crystal & symmetry & method & result \\
\hline
triclinic Ni$_{2}$PdSe$_{4}$ & P-1 & DFT (r2SCAN) & average Bader volume of Ni 11.7 Å³; average Bader volume of Pd 16.3 Å³; average Bader volume of Se 22.2 Å³ \\
CaAg5Sn2 & Immm & DFT (r2SCAN) & average Bader volume of Ca 16.1 Å³; average Bader volume of Ag 21.9 Å³; average Bader volume of Sn 25.9 Å³ \\
tetragonal NbSiZr & I4/mmm & DFT (r2SCAN) & average Bader volume of Zr 15.5 Å³; average Bader volume of Nb 16.3 Å³; average Bader volume of Si 22.5 Å³ \\
triclinic FeK$_{2}$Np$_{3}$O$_{12}$ & P-1 & r2SCAN+U & average Bader volume of K 22.6 Å³; average Bader volume of Fe 7.5 Å³; average Bader volume of Np 14.1 Å³; average Bader volume of O 16.3 Å³ \\
NbAu3 & P4/mmm & DFT (r2SCAN) & average Bader volume of Nb 14.1 Å³; average Bader volume of Au 18.6 Å³ \\
MoCrFe4 & F-43m & DFT (r2SCAN) & average Bader volume of Mo 16.4 Å³; average Bader volume of Cr 11.9 Å³; average Bader volume of Fe 12.1 Å³ \\
tetragonal NiPd$_{4}$ & I4/mmm & DFT (r2SCAN) & average Bader volume of Ni 10.5 Å³; average Bader volume of Pd 15.1 Å³ \\
Zn2NiSbO6 & P21/m & r2SCAN+U & average Bader volume of Zn 9.1 Å³; average Bader volume of Ni 7.8 Å³; average Bader volume of Sb 8.8 Å³; average Bader volume of O 11.1 Å³ \\